Computed values

crystal & space group & system & method & remark & result \\
\hline
Sr2FeTeO6 & P-1 & - & r²SCAN+U shifted to the HSE06 gap & - & refractive index n along [100] at λ = 589 nm 2.02; refractive index at 589 nm at 43° to the c axis 2.02; index of refraction at 589 nm along a principal axis tilted 59° from b 2.03 \\
Sn$_4$GeS$_5$ & I4 & - & r²SCAN & has imaginary modes; without LO-TO splitting & highest optical phonon frequency at Γ 213 cm-1 \\
MgGaAs & C2 & (001) surface, 15.0 Å film & HSE06 & doubtful: it includes the strain energy of another functional's geometry & surface energy σ 0.3 J m⁻² \\
TaRhCu2 & I-4m2 & - & r²SCAN & - & density of states at the Fermi energy including spin-orbit interaction 0.49 per eV per atom; spin-orbit-corrected cohesive energy E$_{coh}$ 5.35 eV/atom \\